Calculated properties

Within HSE, O8V3Zn2 (P63mc) is found to have a calculated band gap of 2.40 eV.